Computed values

| crystal | space group | theory | result | measured |
|---|---|---|---|---|
| ZrSe₅ | Cmcm | r2SCAN+rVV10 | E above hull 37 meV atom⁻¹; atomisation energy per atom 4.04 eV/atom; density of states at the Fermi level 0.009 per eV per atom; unrenormalized Sommerfeld coefficient γ0 0.12 mJ/(mol K²); theoretical density 5.11 g/cm3 | - |
| Co₂PtNb₄Se₁₂ | C2/m | r2SCAN+rVV10 | E above hull 0.0 meV atom⁻¹; atomisation energy per atom 4.77 eV/atom; density of states at the Fermi level 0.15 per eV per atom; unrenormalized Sommerfeld coefficient γ0 6.6 mJ/(mol K²); theoretical density 6.69 g/cm3; formation enthalpy with spin-orbit coupling -0.792 eV/atom | - |
| Hf₂Ni₆Pt | C2/m | r2SCAN | E above hull 81 meV atom⁻¹; atomisation energy per atom 5.63 eV/atom; density of states at the Fermi level 0.75 per eV per atom; unrenormalized Sommerfeld coefficient γ0 15.93 mJ/(mol K²); theoretical density 12.67 g/cm3; formation enthalpy with spin-orbit coupling -0.484 eV/atom | - |
| YCrMnSi₂ | I4̄m2 | r2SCAN | E above hull 0.0 meV atom⁻¹; atomisation energy per atom 4.65 eV/atom; density of states at the Fermi level 0.34 per eV per atom; unrenormalized Sommerfeld coefficient γ0 3.95 mJ/(mol K²); theoretical density 4.96 g/cm3 | - |
| Ca₃Ac₂Sb₃O₁₄ | C2/m | r2SCAN | E above hull 44 meV atom⁻¹; atomisation energy per atom 5.34 eV/atom; density of states at the Fermi level 0.23 per eV per atom; unrenormalized Sommerfeld coefficient γ0 11.9 mJ/(mol K²); theoretical density 6.23 g/cm3; formation enthalpy with spin-orbit coupling -2.579 eV/atom | - |
| Ba₂MgAgZn₂ | Ibam | r2SCAN | E above hull 68 meV atom⁻¹; atomisation energy per atom 2.09 eV/atom; density of states at the Fermi level 0.71 per eV per atom; unrenormalized Sommerfeld coefficient γ0 10.02 mJ/(mol K²); theoretical density 4.96 g/cm3 | - |
| CrTaTe₄ | C2/m | r2SCAN+rVV10 | E above hull 18 meV atom⁻¹; atomisation energy per atom 4.08 eV/atom; density of states at the Fermi level 0.13 per eV per atom; unrenormalized Sommerfeld coefficient γ0 1.80 mJ/(mol K²); theoretical density 7.42 g/cm3; formation enthalpy with spin-orbit coupling -0.393 eV/atom | - |
| ordered Ba₀.₅Sr₀.₅Hg₂ | P6/mmm | r2SCAN | E above hull 0.0 meV atom⁻¹; atomisation energy per atom 1.52 eV/atom; density of states at the Fermi level 0.73 per eV per atom; unrenormalized Sommerfeld coefficient γ0 5.19 mJ/(mol K²); theoretical density 9.30 g/cm3; formation enthalpy with spin-orbit coupling -0.631 eV/atom | - |
| Cu₂Au₈Zn₃ | Cmmm | r2SCAN | E above hull 81 meV atom⁻¹; atomisation energy per atom 3.11 eV/atom; density of states at the Fermi level 0.25 per eV per atom; unrenormalized Sommerfeld coefficient γ0 7.7 mJ/(mol K²); theoretical density 14.02 g/cm3; formation enthalpy with spin-orbit coupling -0.064 eV/atom | - |
| CuIrAsO6 | P-31c | r2SCAN | E above hull 84 meV atom⁻¹; atomisation energy per atom 4.35 eV/atom; density of states at the Fermi level 0.30 per eV per atom; unrenormalized Sommerfeld coefficient γ0 6.39 mJ/(mol K²); theoretical density 7.67 g/cm3; formation enthalpy with spin-orbit coupling -0.926 eV/atom | - |
| Sn₃Se₄ | C2/m | r2SCAN+rVV10 | E above hull 67 meV atom⁻¹; atomisation energy per atom 3.43 eV/atom; density of states at the Fermi level 0.37 per eV per atom; unrenormalized Sommerfeld coefficient γ0 6.09 mJ/(mol K²); theoretical density 5.80 g/cm3; formation enthalpy with spin-orbit coupling -0.389 eV/atom | - |
| Sc2MnGa5 | I4/mmm | r2SCAN | E above hull 50 meV atom⁻¹; atomisation energy per atom 3.66 eV/atom; density of states at the Fermi level 0.41 per eV per atom; unrenormalized Sommerfeld coefficient γ0 7.68 mJ/(mol K²); theoretical density 6.08 g/cm3 | - |
| PtSbTe₄ | P2/m | r2SCAN+rVV10 | E above hull 59 meV atom⁻¹; atomisation energy per atom 3.36 eV/atom; density of states at the Fermi level 0.38 per eV per atom; unrenormalized Sommerfeld coefficient γ0 5.46 mJ/(mol K²); theoretical density 8.08 g/cm3; formation enthalpy with spin-orbit coupling -0.194 eV/atom | - |
| ScCo₆Ge₄ | P6̄m2 | r2SCAN | E above hull 49 meV atom⁻¹; atomisation energy per atom 4.56 eV/atom; density of states at the Fermi level 0.58 per eV per atom; unrenormalized Sommerfeld coefficient γ0 15.0 mJ/(mol K²); theoretical density 8.06 g/cm3 | - |
| La₂CoZnTe | P4/mmm | r2SCAN+rVV10 | E above hull 119 meV atom⁻¹; atomisation energy per atom 4.28 eV/atom; density of states at the Fermi level 0.44 per eV per atom; unrenormalized Sommerfeld coefficient γ0 5.15 mJ/(mol K²); theoretical density 7.03 g/cm3; formation enthalpy with spin-orbit coupling -0.745 eV/atom | - |
| ordered Hf₀.₅Ti₀.₅Ru | Fm3̄m | r2SCAN | E above hull 35 meV atom⁻¹; atomisation energy per atom 6.73 eV/atom; density of states at the Fermi level 0.16 per eV per atom; unrenormalized Sommerfeld coefficient γ0 0.74 mJ/(mol K²); theoretical density 11.35 g/cm3; formation enthalpy with spin-orbit coupling -0.821 eV/atom | - |
| CaIn₂ | P6₃/mmc | r2SCAN | E above hull 0.0 meV atom⁻¹; atomisation energy per atom 2.89 eV/atom; density of states at the Fermi level 0.12 per eV per atom; unrenormalized Sommerfeld coefficient γ0 0.87 mJ/(mol K²); theoretical density 5.52 g/cm3 | - |
| Sr2Pd4SnBi3 | P-4m2 | r2SCAN+rVV10 | E above hull 39 meV atom⁻¹; atomisation energy per atom 3.93 eV/atom; density of states at the Fermi level 0.49 per eV per atom; unrenormalized Sommerfeld coefficient γ0 11.7 mJ/(mol K²); theoretical density 9.12 g/cm3; formation enthalpy with spin-orbit coupling -0.617 eV/atom | - |
| LiNiNpS₃ | P2₁/m | r2SCAN | E above hull 68 meV atom⁻¹; atomisation energy per atom 4.62 eV/atom; density of states at the Fermi level 0.37 per eV per atom; unrenormalized Sommerfeld coefficient γ0 5.16 mJ/(mol K²); theoretical density 5.14 g/cm3; formation enthalpy with spin-orbit coupling -1.363 eV/atom | - |
| Ga₂PuBr₅ | Fmmm | r2SCAN+rVV10 | E above hull 135 meV atom⁻¹; atomisation energy per atom 3.29 eV/atom; density of states at the Fermi level 0.016 per eV per atom; unrenormalized Sommerfeld coefficient γ0 0.32 mJ/(mol K²); theoretical density 4.47 g/cm3; formation enthalpy with spin-orbit coupling -1.131 eV/atom | - |
| FeCo | Cm | r2SCAN | E above hull 69 meV atom⁻¹; atomisation energy per atom 4.85 eV/atom; density of states at the Fermi level 0.53 per eV per atom; unrenormalized Sommerfeld coefficient γ0 2.50 mJ/(mol K²); theoretical density 8.37 g/cm3 | FeCo (wairauite, Pm-3m): density = 8.23 g/cm³ (calculated from X-ray cell) |
| Ba5Cu2In | I4/mcm | r2SCAN | E above hull 58 meV atom⁻¹; atomisation energy per atom 2.68 eV/atom; density of states at the Fermi level 0.87 per eV per atom; unrenormalized Sommerfeld coefficient γ0 16.48 mJ/(mol K²); theoretical density 4.80 g/cm3 | - |
| Rh₅Ir₇ | C2/m | r2SCAN | E above hull 32 meV atom⁻¹; atomisation energy per atom 6.42 eV/atom; density of states at the Fermi level 1.06 per eV per atom; unrenormalized Sommerfeld coefficient γ0 30.0 mJ/(mol K²); theoretical density 18.37 g/cm3; formation enthalpy with spin-orbit coupling -0.007 eV/atom | - |
| HgZnSn2Sb4 | I-4 | r2SCAN+rVV10 | E above hull 26 meV atom⁻¹; atomisation energy per atom 2.59 eV/atom; density of states at the Fermi level 0.003 per eV per atom; unrenormalized Sommerfeld coefficient γ0 0.048 mJ/(mol K²); theoretical density 6.30 g/cm3; formation enthalpy with spin-orbit coupling -0.030 eV/atom | - |
| ordered Rb₁.₅K₀.₅O₃ | C2/c | r2SCAN | E above hull 33 meV atom⁻¹; atomisation energy per atom 3.01 eV/atom; density of states at the Fermi level 0.56 per eV per atom; unrenormalized Sommerfeld coefficient γ0 6.55 mJ/(mol K²); theoretical density 3.35 g/cm3 | - |
| Ti₅Mn | P4/mmm | r2SCAN | E above hull 62 meV atom⁻¹; atomisation energy per atom 4.42 eV/atom; density of states at the Fermi level 1.00 per eV per atom; unrenormalized Sommerfeld coefficient γ0 14.10 mJ/(mol K²); theoretical density 5.07 g/cm3 | - |
| NaTl₂NpTe₄ | P2/m | r2SCAN+rVV10 | E above hull 86 meV atom⁻¹; atomisation energy per atom 3.32 eV/atom; unrenormalized Sommerfeld coefficient γ0 7.12 mJ/(mol K²); theoretical density 7.28 g/cm3 | - |
| RbAg₂MoBr₈ | P1̄ | r2SCAN+U+rVV10 | E above hull 71 meV atom⁻¹; density of states at the Fermi level 0.44 per eV per atom; unrenormalized Sommerfeld coefficient γ0 12.6 mJ/(mol K²); theoretical density 4.96 g/cm3 | - |
| V₇Al | Cmmm | r2SCAN | E above hull 43 meV atom⁻¹; atomisation energy per atom 4.63 eV/atom; density of states at the Fermi level 1.16 per eV per atom; unrenormalized Sommerfeld coefficient γ0 21.84 mJ/(mol K²); theoretical density 5.89 g/cm3 | - |
| FeCu₅Au₆ | Immm | r2SCAN | E above hull 35 meV atom⁻¹; atomisation energy per atom 3.74 eV/atom; density of states at the Fermi level 0.32 per eV per atom; unrenormalized Sommerfeld coefficient γ0 9.1 mJ/(mol K²); theoretical density 14.69 g/cm3; formation enthalpy with spin-orbit coupling -0.027 eV/atom | - |
| TaPtB | Cmcm | r2SCAN | E above hull 2 meV atom⁻¹; atomisation energy per atom 7.39 eV/atom; density of states at the Fermi level 0.29 per eV per atom; unrenormalized Sommerfeld coefficient γ0 2.04 mJ/(mol K²); theoretical density 17.02 g/cm3; formation enthalpy with spin-orbit coupling -0.774 eV/atom | - |
| BaMgAg₂Zn | Imm2 | r2SCAN | E above hull 67 meV atom⁻¹; atomisation energy per atom 2.37 eV/atom; density of states at the Fermi level 0.42 per eV per atom; unrenormalized Sommerfeld coefficient γ0 4.95 mJ/(mol K²); theoretical density 5.97 g/cm3 | - |